{"formula": "hexagonal CrH", "sg": "P63/mmc", "xc": "r²SCAN0", "cell volume V [Å³]": 35.92, "number of atoms in the cell": 4, "volume per atom [Å³]": 8.980}
{"formula": "tetragonal Ti4CoCu", "sg": "P4/mmm", "xc": "MACE-MPA-0 (machine-learned potential)", "cell volume V [Å³]": 89.83, "number of atoms in the cell": 6}
{"formula": "ScSi", "sg": "Pnma", "xc": "DFT-HSE06", "cell volume V (Z = 4) [Å³]": 143.6}
{"formula": "monoclinic NaBa3Cu5Ag", "sg": "P21/m", "xc": "DFT-r2SCAN", "cell volume V (Z = 2) [Å³]": 534.6}